Calculated properties

We ran r²SCAN+rVV10 on intermetallic Sr₆PdBi₂ (P6̄2m) and found that its Bi NQCC (absolute value) is 10.7 MHz and its position of the highest-frequency peak in the bismuth NQR spectrum is 1.78 MHz. When hexagonal perovskite rubidium magnesium hydride is calculated with DFT-r2SCAN, the ΔE_hull is 0.0 meV atom⁻¹, the cohesive energy Ec is 2.23 eV/atom and the crystal density is 2.63 g/cm^3. When Ca2Ni3PtSn4 (P-4m2) is calculated with DFT-r2SCAN, the interband ε2 at 0.5 eV is 86, the interband ε2 at 0.75 eV is 54, the interband ε2 at 1 eV is 28, the interband ε2 at 1.25 eV is 18, the interband ε2 at 1.5 eV is 19 and the interband ε2 at 2 eV is 10. When the P31c Si₃N₄(101̄0)/P6₃mc GaN(112̄0) heterointerface is calculated with r²SCAN+rVV10 with HSE06 band edges, the Ev(Si₃N₄) - Ev(GaN) is 0.389 eV and the Ec(Si₃N₄) - Ec(GaN) is 3.33 eV. Experimentally, the interface of GaN with Si3N4 (amorphous) has a conduction band offset of 2.3 eV (Si3N4's edge is the higher, approximate, nominal SiN, LPCVD film). Experimentally, the interface of Si3N4 with GaN has a valence band offset of 0.5 eV (Si3N4's edge is the higher). We ran DFT-r2SCAN on titanium manganese carbide (Ti₄MnC₃) (P6₃/mmc) and found that its ΔEf is -0.8 eV/atom. When FeTaO4 (Pbcn) is calculated with r²SCAN+U, the averaged Fe self-IFC is 211 N/m, the averaged Ta self-IFC is 505 N/m and the averaged O self-IFC is 227 N/m. We ran r²SCAN+U on fenaksite (KNaFeSi₄O₁₀) and found that its C44 is 32.5 GPa, its C55 is 32.4 GPa, its C66 is 31.1 GPa, its C14 is 2.4 GPa, its C15 is -5.6 GPa and its C16 is -11.7 GPa. When Rb₃K₃TeS₂Se₃ (R3) (uniaxial [11̄00] strain of -1.5%) is calculated with DFT-HSE06, the lattice constant a is 9.109 angstrom, the c is 18.59 angstrom, the crystal density is 2.959 g/cm^3, the average nearest-neighbor distance is 2.866 angstrom, the shortest Rb nearest-neighbour distance is 3.509 angstrom and the maximum first-shell bond length around rubidium is 4.504 angstrom. We ran DFT-r2SCAN on intermetallic MnPd₈Au₂ (C2/m) and found that its worst-axis ρ0λ is 13.9 ×10⁻¹⁶ Ω m² and its transport spin polarization Pt is 44 %. We ran DFT-r2SCAN on silver gold sulfide (AgAuS₄) (P2/c) (at 600 kelvin) and found that its median group velocity of heat-carrying phonons along the direction of lowest thermal conductivity is 1.2 km s⁻¹ and its τ_median of heat carriers along the axis of smallest κ is 16 ps. When rubidium lanthanum mercury bromide (RbLaHgBr₆) (P312) (P = 1 GPa) is calculated with DFT-PBEsol, the V/N is 36 A^3/atom. We ran r²SCAN+rVV10 on a film of Fm3̄m KCl(100) on Cmc2₁ BaZnF₄(010) and found that its ideal work of separation is 0.475 J m-2, its minimum interfacial distance is 2.51 angstrom and its dipole potential step across the interface is -0.543 eV. We ran DFT-r2SCAN on Sc6IrAg5 (Immm) and found that its C11 is 149 GPa, its C12 is 82.1 GPa, its C13 is 65.9 GPa, its C22 is 123 GPa, its C23 is 84.2 GPa and its C33 is 147 GPa. We ran r²SCAN+SOC on conduction-band electrons in monoclinic lanthanum disulphide (remark: The undoped crystal's own electrons and holes change the coefficient by 10 μV/K or more up to 10¹⁸ per cm³ at 900 K, and the second set's often at heavier doping and lower temperature too. Those values hang on the gap, and on giving electrons and holes the same relaxation time. r2SCAN usually makes a gap too narrow. HSE06 gives these bands a gap of 1.33 eV) and found that its Seebeck coefficient α for a doping density of 1e+18/cm³ at 900 K is -457 μV K⁻¹, its Seebeck coefficient α for a doping density of 1e+19/cm³ at 900 K is -336 μV K⁻¹ and its Seebeck coefficient α for a doping density of 1e+20/cm³ at 900 K is -155 μV K⁻¹. We ran DFT-r2SCAN on HfZrCo2Sb2 (Pm) and found that its incompressibility is 149 GPa. We ran DFT-PBEsol on Zn₄S₃Se (Pmn2₁) and found that its ΔEf is -0.8 eV/atom. We ran r²SCAN+rVV10 on cesium tetrachlorocuprate(II) (Pnma) and found that its cohesive energy per atom is 3.28 eV/atom. When intermetallic ScMgAuAl (F4̄3m) is calculated with DFT-r2SCAN, the ΔEf is -0.5 eV/atom. When cesium potassium plutonium oxide (Cs₄KPu₃O₁₂) (Immm) is calculated with DFT-r2SCAN, the net magnetic moment μ is 0.1 Bohr magnetons per atom. When Hf₀.₅₂La₀.₃₇Al₀.₁₁O₁.₇₆ glass is calculated with r²SCAN+rVV10 (remark: a learned potential made the glass), the volumetric mass density is 7.52 g/cm^3. We ran DFT-r2SCAN on Pb₈Y₆OF₃₂ (R3̄) and found that its n(O 2p) per atom summed over filled states is 5.0, its centre of gravity of the occupied O 2p states with respect to the top of the valence band is -0.15 eV, its n(F 2p) per atom summed over filled states is 5.6 and its centre of gravity of the occupied F 2p states with respect to the top of the valence band is -3.45 eV. When cesium scandium selenide (CsScSe₂) (R3̄m) is calculated with PBEsol on HSE06 bands+SOC, the μn (directional avg., T = 300 K) is 37.00 cm²/Vs, the basal-plane electron mobility at 300 K is 40.04 cm²/Vs, the mobility of electrons parallel to the c axis at T = 300 K is 30.92 cm²/Vs, the isotropically averaged hole mobility (T = 300 K) is 33.41 cm²/Vs, the hole mobility in the ab plane at 300 K is 46.52 cm²/Vs and the hole drift mobility μp (∥ c, T = 300 K) is 7.194 cm²/Vs. We ran DFT-r2SCAN on LaRh2GeN (Cmcm) (remark: metallic, and in good metals electrons carry most of the heat) and found that its bulk modulus divided by modulus of rigidity is 2.86, its compressional wave velocity is 5.29 km s⁻¹, its shear-wave speed cs is 2.58 km s⁻¹, its average sound velocity is 2.90 km s⁻¹, its Debye temp. is 341 K and its κph,min is 0.91 W m-1 K-1. We ran DFT-HSE06 on cesium yttrium plutonium sulfide (Cs₃Y₃PuS₈) (R3̄m) and found that its computed Eg (direct) is 2.12 eV. When Pd₂OF₂ (P1) is calculated with DFT-r2SCAN, the computed Eg is 0.2 eV. When a (121) slab of titanium phosphide (Ti₃P) (Pnma) is calculated with DFT-PBEsol, the surface formation energy is 2.4 J m-2. When strontium cobalt manganese oxide (Sr₄CoMn₂O₉) (P1) is calculated with r²SCAN+U and HSE06, the static εr is 18. When rubidium potassium zinc phosphide (Rb₂K₂ZnP₂) (R3̄m) is calculated with RS-DDH, the computed Eg is 1.9 eV. When strontium magnesium ruthenium oxide (SrMgRu₂O₈) (P3̄m1) is calculated with DFT-HSE06, the maximum magnitude of the atomic-sphere moment μ(Ru) is 0.81 Bohr magnetons and the maximum magnitude of the atomic-sphere moment μ(O) is 0.27 Bohr magnetons. We ran r²SCAN+SOC on bismuth selenide (Bi₃Se₄) (R3̄m) and found that its density of states within about 0.4 eV of the Fermi energy is 0.325 states/eV per atom. We ran DFT-r2SCAN on scandium zirconium nitride (ScZrN₂) (R3̄m) and found that its n(Sc 3d) per atom summed over filled states is 1.5, its barycentre of the filled part of the Sc 3d band referenced to the Fermi energy is -4.01 eV, its n(Zr 4d) per atom summed over filled states is 2.3, its barycentre of the filled part of the Zr 4d band referenced to the Fermi energy is -4.42 eV, its n(N 2p) per atom summed over filled states is 4.2 and its barycentre of the filled part of the N 2p band referenced to the Fermi energy is -4.71 eV. We ran DFT-HSE06 on a (134̄4) slab of LiSbS₂ (R3̄) (terminated by 0.333333 Li (out of LiSbS₂), with Li₀.₆₆₆₆₆₇SbS₂ (out of LiSbS₂) and LiSbS₂ beneath, from the bulk band edges) and found that its surface ionisation energy is 5.5 eV.